DFT results

crystal & space group & case & functional & remark & result \\
\hline
hexagonal MoS2(0001) with a Hf2Si(101) overlayer & - & - & r²SCAN+rVV10 & - & shortest interfacial contact distance 2.48 Å; interface dipole (ID) -1.37 eV \\
trigonal barium metatantalate & P-31m & - & PET-OMAD-S (machine-learned potential) & - & polycrystalline shear modulus in the Voigt-Reuss-Hill approximation 42.78 GPa; Young's modulus (Voigt–Reuss–Hill average) 111.7 GPa; single-crystal elastic constant C11 208.7 GPa; single-crystal elastic constant C12 112.9 GPa; single-crystal elastic constant C13 46.30 GPa; single-crystal elastic constant C33 110.3 GPa \\
orthorhombic CCl2F3I & Cmce & -2.4% uniaxial strain along [001] & r²SCAN+D3(BJ)-ATM & doubtful & effective mass of electrons 4.37 m_0 \\
Mg3WN4 & Pmn21 & - & DFT (r2SCAN) & - & ΔHf -1.08 eV per atom \\
α-zirconium monosilicide & Pnma & - & Meep, on r²SCAN & - & extinction ratio of the wire grid at 365 nm 32.7 dB; transmission of the wire grid at 365 nm 65 % \\
orthorhombic Ti2MnIr2AuGa2 & Pmm2 & - & DFT (r2SCAN) & - & incompressibility 158 GPa \\
RbNaO & P4/nmm & - & DFT (r2SCAN) & - & one-dimensional rms displacement of Rb atoms at 298 K 0.150 Å; one-dimensional rms displacement of Na atoms at 298 K 0.118 Å; one-dimensional rms displacement of O atoms at 298 K 0.115 Å \\
orthorhombic TiBr2I & Amm2 & - & r²SCAN+D3(BJ) & - & calculated max. energy gap near EF 0.465 eV; calculated E_gap (HOMO-LUMO) 0.465 eV \\